Simulation summary

- Ac-Pb-Bi compound Ac4PbBi3 in R-3m, No. 166: r2SCAN+rVV10 conventional cell volume (hexagonal axes) 969.6 Å³, number of formula units Z 3
- GdScS3 in Pnma: HSE06 conventional cell volume (20 atoms) 430.6 Å³
- vanadium oxide (VO2) in P63/mmc, No. 194: rVV10 conventional cell volume 63.56 Å³, number of atoms in the cell 6
- BaHfSb2O8 in P-3m1: PBEsol conventional cell volume (12 atoms) 212.2 Å³
- LaSbO4 in C2/c, No. 15: r2SCAN+D4 conventional cell volume (Z = 4) 332.3 Å³
- tungsten molybdenum telluride (WMo3Te8) in Pmm2, No. 25: rVV10 conventional cell volume 319.2 Å³, number of formula units Z 1
- NiCu2Zn in Fm-3m: mBEEF conventional cell volume 185.6 Å³, number of formula units Z 4
- uranium scandium rhodium boride (U2ScRh5B2) in P4/mbm, No. 127: r2SCAN conventional cell volume (Z = 2) 305.2 Å³
- copper germanide (Cu3Ge) in Pm-3m, No. 221: LDA conventional cell volume (Z = 1) 47.72 Å³
- GeV2O7 in Pa-3, No. 205: r2SCAN conventional cell volume 585.2 Å³, number of atoms in the cell 40
- MgTlO6Cl in P312, No. 149: r2SCAN (remark: doubtful: two programs disagree under PBEsol) conventional cell volume 98.00 Å³, number of atoms in the cell 9
- CuBr in P6422: rev-vdW-DF2 conventional cell volume (6 atoms) 124.4 Å³
- Cd4Hg3Se3Te4 in R3m, No. 160: PBEsol conventional cell volume (hexagonal axes) 1336 Å³, number of formula units Z 3
- Ti-Mn-Fe-Ru compound Ti2MnFeRu4 in I4/mmm, No. 139: r2SCAN+rVV10 conventional cell volume 218.9 Å³, number of atoms in the cell 16, volume per atom 13.68 Å³
- cristobalite-type BPO4 in I-4: PET-OMat-S (machine-learned potential) conventional cell volume 132.0 Å³, number of atoms in the cell 12, volume per atom 11.00 Å³
- radium cerium nickel oxide (Ra3CeNiO6) in R-3c, No. 167: r2SCAN conventional cell volume (hexagonal axes, Z = 6) 1143 Å³
- HfNb2N in P4/nmm: HSE06 conventional cell volume (8 atoms) 120.1 Å³, volume per atom 15.01 Å³
- AlBN2 in P3m1: PBE conventional cell volume 33.53 Å³, number of atoms in the cell 4
- AgZnSeH in R-3m: PBEsol+D3(BJ) conventional cell volume (hexagonal axes, Z = 6) 367.0 Å³
- indium sodium oxide (InNa3O2) in Pmmm, No. 47: PBE conventional cell volume (6 atoms) 107.9 Å³
- Y3CBr5 in P-1, No. 2: r2SCAN+rVV10 conventional cell volume (Z = 2) 495.2 Å³, volume per atom 27.51 Å³
- calcium cadmium bromide (CaCdBr4) in P2/m, No. 10: PBE+D3(BJ) conventional cell volume (6 atoms) 182.6 Å³, volume per atom 30.43 Å³
- Ba-Ca-Zn-Ag compound BaCa3ZnAg in Imm2, No. 44: HSE06 conventional cell volume (24 atoms) 830.8 Å³, volume per atom 34.62 Å³
- MgSbAs in Pna21, No. 33: optPBE-vdW conventional cell volume 384.2 Å³, number of formula units Z 4